First-principles data

- Na2TiCl6 (R-3): r²SCAN+rVV10 energy above the convex hull 15 meV per atom, cohesive energy 3.68 eV atom⁻¹, mass density 2.38 g/cc
- Tl2MnSnSe4 (thallium manganese tin selenide) (I-42m, no. 121): r²SCAN+rVV10 energy above the convex hull 0.0 meV per atom, cohesive energy 3.41 eV atom⁻¹, mass density 6.85 g/cc, formation enthalpy with spin-orbit coupling -0.562 eV atom⁻¹
- O7 P2 Pd1 Sr1 (Imma, no. 74): DFT-r2SCAN energy above the convex hull 0.0 meV per atom, cohesive energy 5.32 eV atom⁻¹, mass density 4.09 g/cc
- Br6 Cl2 Mn1 Na6 (Fm-3m, no. 225): r²SCAN+U+rVV10 energy above the convex hull 9 meV per atom, mass density 3.22 g/cc
- C2 Fe2 Li5 O14 P2 (P1, no. 1): r²SCAN+U energy above the convex hull 39 meV per atom, mass density 2.87 g/cc
- La3WO6Cl3 (P63/m): DFT-r2SCAN energy above the convex hull 0.0 meV per atom, cohesive energy 6.35 eV atom⁻¹, mass density 6.33 g/cc, formation enthalpy with spin-orbit coupling -3.213 eV atom⁻¹
- TmCrO4 (thulium chromium oxide) (I4_122, no. 98): r²SCAN+U (remark: 4f levels left out) energy above the convex hull 0.0 meV per atom, mass density 6.24 g/cc, net magnetic moment excluding 4f moments 1 μB per formula unit
- Ba3Hf2ZrO9 (barium hafnium zirconium oxide) (P-3m1, no. 164): DFT-r2SCAN energy above the convex hull 0.0 meV per atom, cohesive energy 6.97 eV atom⁻¹, mass density 7.58 g/cc, formation enthalpy with spin-orbit coupling -3.633 eV atom⁻¹
- Ca2NpF8 (I4/mmm): r²SCAN+U energy above the convex hull 52 meV per atom, mass density 4.74 g/cc
- As2Te2S (P-1): r²SCAN+rVV10 energy above the convex hull 59 meV per atom, cohesive energy 2.85 eV atom⁻¹, mass density 4.91 g/cc, formation enthalpy with spin-orbit coupling -0.009 eV atom⁻¹
- MnGeO3 (Pmma): r²SCAN+U energy above the convex hull 67 meV per atom, mass density 5.67 g/cc; vs experiment: MnGeO3 (orthopyroxene, Pbca): density 4.777 g/cm³ (calculated from lattice constants, X-ray diffraction)
- Cu3ZnW4O16 (copper zinc tungsten oxide) (P1, no. 1): r²SCAN+U energy above the convex hull 3 meV per atom, mass density 7.79 g/cc